MgBi₄O₈ (P-1), (001) biaxial strain, ε = +2%
functional: DFT-PBEsol
wavenumber of the lowest-lying optical phonon at the Brillouin zone centre (negative if imaginary): 51.12 1/cm

MgV₃O₉ (C2/c)
functional: r2SCAN + spin-orbit coupling
magnetocrystalline anisotropy K: 0.0017 MJ/m³
magnetocrystalline anisotropy energy: 0.0011 meV per magnetic atom
magnetic polarization J (spin only): 0.06 T

Sr₈Ga₂Ge (C2/m)
functional: DFT-r2SCAN
modulus of rigidity (G): 12.3 GPa
modulus of elasticity: 30.6 GPa
Poisson's ratio ν: 0.24
theoretical density: 3.64 g/cm³
bulk modulus: 18.7 GPa
elastic anisotropy index Aᵁ: 1.5

Sb₂Si₃O₉ (P6₃/m)
functional: derived from diffusion Monte Carlo on cohesion (with LDA's fixed nodes) and from the RPA on formation and cohesion (on r2SCAN's orbitals)
cohesive-energy deficit in the random-phase approximation (RPA): 0.25 eV per atom

Y₅SiSe₅ (C2/m)
functional: r2SCAN+rVV10
electric field gradient Vzz at Si: 0.88 ×10²¹ V/m²
Si-site field-gradient asymmetry parameter: 0.34

C₁₂H₉Cl₂CuN₃S (Cc)
functional: r2SCAN+rVV10
3d orbital population per Cu atom (occupied states): 9.3
occupied Cu 3d band centre relative to the VBM: -2.89 eV
2p orbital population per C atom (occupied states): 2.6
occupied C 2p band centre relative to the VBM: -5.83 eV
2p orbital population per N atom (occupied states): 3.4
occupied N 2p band centre relative to the VBM: -6.02 eV

Ba₂AgZn₂ (C2/m)
functional: DFT-r2SCAN
E_form: -0.21 eV per atom

BaGdO (P2₁/m)
functional: DFT-r2SCAN
remark: the magnetic order is undecided
maximum on-site magnetic moment: 6.94 μ_B
spontaneous magnetization: 0.00 T
modulus of the electron spin polarization P(EF): 0.00 %
ferromagnetic stabilization energy relative to the lowest competing magnetic order: -14 meV per magnetic atom

Fm-3m Al (100) grown on P6₃mc ZnS (10-10) [4H polytype], fit 4
functional: r2SCAN+rVV10
d_min (film–substrate): 2.31 Å
interfacial dipole shift: -0.547 eV

Ta₂TiAl₉ (Fmmm)
functional: DFT-r2SCAN
electron-phonon coupling strength λ: 0.144
mean free path le of conduction electrons at 300 K: 16.79 nm

Zr₄Ru₂In₅ (P2/m)
functional: DFT-r2SCAN
elastic constant C44: 60.6 GPa
elastic constant C55: 42.6 GPa
elastic constant C66: 59.3 GPa
elastic constant C15: -19.1 GPa
elastic constant C25: 0.3 GPa
elastic constant C35: 10.3 GPa

MoFe3 (I4/mmm)
functional: SCAN+rVV10
remark: doubtful: it relaxed to a cell whose proportions differ from the given one's by over 8%
atomic volume: 12.4 Å³ per atom

La₃AlTe₆ (Cmc2₁)
functional: r2SCAN+rVV10 and r2SCAN
maximum e33 over all directions: 0.06 C m⁻²
maximum d33 over all directions: 1.4 pC/N
max. shear d coefficient: 2.5 pC/N
hydrostatic charge coefficient dh (absolute value): 1.3 pC/N
largest longitudinal piezoelectric voltage constant: 12.4 mV m/N
(k_t²)_max: 0.1 %

LaNbN₂ (Pnma)
functional: DFT-r2SCAN
dNN(Nb–N): 2.13 Å
dNN(La–N): 2.54 Å

V2PdN (R-3m)
functional: r2SCAN+rVV10
E_form: -0.82 eV per atom

V₆SiC₃ (P2₁/m)
functional: DFT-r2SCAN
electric field gradient Vzz at Si: 3.24 ×10²¹ V/m²
Si-site field-gradient asymmetry parameter: 0.54